formula	symmetry	functional	result
K₃Sc₂CrSe₆	C2/m	r2SCAN+rVV10	magnetic ordering (Curie) temperature 8.0 K; TMF 16 K; paramagnetic Curie temperature θp 16 K; total magnon bandwidth W_mag 4.3 meV
Sc₂Zn₂Ga	Cmmm	DFT (r2SCAN)	ħω_p (intraband, unscreened) 4.62 eV; lowest unscreened intraband plasma energy over electric-field directions 3.95 eV; first (lowest) plasmon energy 13.96 eV; plasmonic quality factor −ε1/ε2 at 633 nm 0.17; solar absorptance of an opaque sample 43 %; fraction of daylight transmitted by a 10-nm-thick film 35 %
Pd₃As₂S₆	R3	hybrid DFT (HSE06)	calculated smallest direct gap 1.93 eV
D03 Fe₃Ga	Fm3̄m	DFT (r2SCAN)	3d-projected electron count per Fe site in the occupied bands 6.8; occupied Fe 3d band centre relative to EF -2.66 eV; 4s-projected electron count per Ga site in the occupied bands 1.3; occupied Ga 4s band centre relative to EF -7.81 eV; 4p-projected electron count per Ga site in the occupied bands 2.9; occupied Ga 4p band centre relative to EF -3.91 eV